Simulation summary

- Bi₄GeSe₇ (P3̄m1), electrons as charge carriers: r2SCAN+SOC (remark: The undoped crystal's own electrons and holes change the coefficient by 10 μV/K or more up to 10¹⁸ per cm³ at 300 K, up to 10¹⁹ at 600 K and up to 10¹⁹ at 900 K, and the second set's often at heavier doping and lower temperature too. Those values hang on the gap, and on giving electrons and holes the same relaxation time. r2SCAN usually makes a gap too narrow. HSE06 gives these bands a gap of 0.23 eV) Seebeck coefficient at 300 K and a carrier concentration of 1e+18 cm⁻³ -245 μV/K, Seebeck coefficient at 300 K and a carrier concentration of 1e+19 cm⁻³ -115 μV/K, Seebeck coefficient at 300 K and a carrier concentration of 1e+20 cm⁻³ -40 μV/K
- TcK₂Br₄Cl₂ (C2/m): r2SCAN+rVV10 distance between the nearest technetium and chlorine atoms 2.36 Å, distance between the nearest technetium and bromine atoms 2.52 Å, distance between the nearest potassium and chlorine atoms 3.17 Å
- Sb_Ge or Sb_Si at the Ge/Si(001) interface, 1.69×10¹⁴ per cm²: DFT-r2SCAN total energy with the impurity replacing Ge in the interior of Ge minus that with it at the main interface site 0.16 eV
- Zn₃IrNi₂Zr₃ (P6̄2m): DFT-r2SCAN Bader partial charge averaged over Zr sites 1.55 e, Bader partial charge averaged over Ni sites -1.30 e, Bader partial charge averaged over Ir sites -1.37 e, Bader partial charge averaged over Zn sites -0.23 e
- titanium dioxide (110) (P4₂/mnm)/SrAu₂O₄(112) interface: r2SCAN+rVV10 with HSE06 band edges barrier height for holes going from TiO₂ to SrAu₂O₄ -1.27 eV, barrier height for electrons going from SrAu₂O₄ to TiO₂ -1.02 eV
- Ni₅Ba₆O₁₅ (R32): PBEsol+U maximum longitudinal piezoelectric modulus e 0.22 C/m², highest longitudinal piezoelectric charge constant d 2.4 pC/N, max. shear d coefficient 4.8 pC/N, magnitude of the hydrostatic piezoelectric coefficient d_h 0.0 pC/N, effective g_33 along the optimum direction 16.4 mV m/N, maximum thickness-mode electromechanical coupling coefficient k_t² 0.2 %
- RhCoCaSi₂ (I4̄m2): DFT-r2SCAN Bader partial charge averaged over Ca sites 1.39 e, Bader partial charge averaged over Co sites -0.37 e, Bader partial charge averaged over Rh sites -1.34 e, Bader partial charge averaged over Si sites 0.16 e
- R-Nb₂O₅, niobium monovacancy: DFT-HSE06 zero-phonon line for electron capture in charge state 0 2.24 eV
- CoScBC (Pmm2), 2 + 2 superlattice: WC D(E) averaged from about 0.4 eV below to about 0.4 eV above E_F 0.583 states/eV per atom
- Rb3Ag2RhCl9 (P-3m1): r2SCAN+rVV10 mean atomic volume 25.2 Å^3/atom
- Ta₂SrO₆ (P3̄1m): DFT-HSE06 low-frequency dielectric constant 16.3 [experimental value: Ta2SrO6 (phase not stated): static permittivity = 110]
- RbCs₂H₃ (I4/mmm): DFT-HSE06 calculated VBM–CBM gap 3.36 eV
- Pd₃Co₂Fe₂ (R3m), +1.6% biaxial strain in the (0001) plane: DFT-PBEsol calculated VBM–CBM gap 0.00 eV
- YCo2Al5 (Immm): DFT-r2SCAN average QTAIM atomic volume of Y 16.5 Å^3, average QTAIM atomic volume of Co 30.4 Å^3, average QTAIM atomic volume of Al 10.3 Å^3
- Zr3Zn3Ga (Imm2): DFT-r2SCAN electric field gradient V_zz at Ga 6.38 ×10²¹ V/m², asymmetry parameter of the electric field gradient at Ga 0.06, magnitude of the Ga quadrupole coupling constant 26.4 MHz, highest NQR transition frequency for Ga 13.2 MHz
- CuAlP2Se6 (R3), at 600 K: r2SCAN+rVV10 median group velocity of heat-carrying phonons along the direction of highest thermal conductivity 1.6 km s⁻¹, median τ_ph (heat carriers, highest-κ direction) 5.2 ps
- Ca6Ge2NF (Fm-3m): DFT-r2SCAN electric field gradient V_zz at Ca -2.85 ×10²¹ V/m², asymmetry parameter of the electric field gradient at Ca 0.00, magnitude of the Ca quadrupole coupling constant 2.81 MHz, highest NQR transition frequency for Ca 0.602 MHz, electric field gradient V_zz at Ge 0.00 ×10²¹ V/m², electric field gradient V_zz at N 0.00 ×10²¹ V/m²
- La2SnGe (P21/m): DFT-r2SCAN occupation n_5p per Sn atom 2.7, barycentre of the filled part of the Sn 5p band referenced to the Fermi energy -2.14 eV, occupation n_4s per Ge atom 1.4, barycentre of the filled part of the Ge 4s band referenced to the Fermi energy -8.23 eV, occupation n_4p per Ge atom 2.8, barycentre of the filled part of the Ge 4p band referenced to the Fermi energy -2.16 eV
- PdMgO₃ (R3c), at 600 K: DFT-r2SCAN phonon frequency below which 50% of the heat is carried 105 1/cm, phonon frequency below which 90% of the heat is carried 215 1/cm
- praseodymium dihydride (110) with a niobium digermanide (101̄0) overlayer: r2SCAN+rVV10 work of separation per unit area 2.09 J m-2, shortest distance across the interface 1.73 Å, work function difference (NbGe₂ minus PrH₂) 2.74 eV
- Au₂Pd₂Mo (P3̄m1): DFT-r2SCAN spectral reflectance R(λ) at 450 nm 58 %, spectral reflectance R(λ) at 550 nm 60 %, spectral reflectance R(λ) at 633 nm 63 %, spectral reflectance R(λ) at 650 nm 64 %
- C2H14Mn2N2O10P2 (P1): r2SCAN+U+rVV10 stiffness matrix element C24 6.4 GPa, stiffness matrix element C25 -3.4 GPa, stiffness matrix element C26 -6.4 GPa, stiffness matrix element C34 0.7 GPa, stiffness matrix element C35 -5.1 GPa, stiffness matrix element C36 -5.7 GPa
- 6H-perovskite Ir₂MgBa₃O₉, (0001) surface, terminated by BaO₃ over Ir: DFT-r2SCAN WF 3.99 eV
- Rb2KBiF6 (Fm-3m): DFT-r2SCAN (remark: has imaginary modes) largest imaginary phonon frequency -95 1/cm, upper limit of the phonon spectrum 483 1/cm